DFT results

Ca6GaN5 [P63/mcm] / r2SCAN / vibrational frequency with the highest IR intensity 664 cm⁻¹ / infrared intensity I$_{IR}$ of the strongest IR-active phonon 2337 km/mol / ΣI_IR 10223 km/mol / maximum polar-mode LO frequency ω$_{LO}$ 716 cm⁻¹
manganese phosphorus trisulfide (MnPS$_3$) [R$\bar{3}$] / PBEsol+U / vibrational frequency with the highest IR intensity 557 cm⁻¹ / infrared intensity I$_{IR}$ of the strongest IR-active phonon 951 km/mol / ΣI_IR 1561 km/mol / maximum polar-mode LO frequency ω$_{LO}$ 588 cm⁻¹
HgMgP$_4$Si$_2$ [I$\bar{4}$] / r2SCAN / vibrational frequency with the highest IR intensity 479 cm⁻¹ / infrared intensity I$_{IR}$ of the strongest IR-active phonon 1534 km/mol / ΣI_IR 3617 km/mol / maximum polar-mode LO frequency ω$_{LO}$ 507 cm⁻¹
Cl$_9$Rb$_3$Ti$_2$ [Cmc2$_1$] / r2SCAN+U+rVV10 and HSE06 / vibrational frequency with the highest IR intensity 349 cm⁻¹ / infrared intensity I$_{IR}$ of the strongest IR-active phonon 430 km/mol / ΣI_IR 2537 km/mol / maximum polar-mode LO frequency ω$_{LO}$ 390 cm⁻¹
MnInTeO6 [Pc] / r2SCAN+U and HSE06 / vibrational frequency with the highest IR intensity 429 cm⁻¹ / infrared intensity I$_{IR}$ of the strongest IR-active phonon 1428 km/mol / ΣI_IR 7525 km/mol / maximum polar-mode LO frequency ω$_{LO}$ 781 cm⁻¹
BaMnMoO$_6$ [P312] / r2SCAN+U and HSE06 / vibrational frequency with the highest IR intensity 442 cm⁻¹ / infrared intensity I$_{IR}$ of the strongest IR-active phonon 6831 km/mol / ΣI_IR 10512 km/mol / maximum polar-mode LO frequency ω$_{LO}$ 744 cm⁻¹
AlBiHf$_2$Pt$_2$ [I$\bar{4}$2d] / r2SCAN / vibrational frequency with the highest IR intensity 164 cm⁻¹ / infrared intensity I$_{IR}$ of the strongest IR-active phonon 170 km/mol / ΣI_IR 982 km/mol / maximum polar-mode LO frequency ω$_{LO}$ 285 cm⁻¹
AgZnAsO4 [I-4] / r2SCAN / vibrational frequency with the highest IR intensity 800 cm⁻¹ / infrared intensity I$_{IR}$ of the strongest IR-active phonon 1363 km/mol / ΣI_IR 3291 km/mol / maximum polar-mode LO frequency ω$_{LO}$ 865 cm⁻¹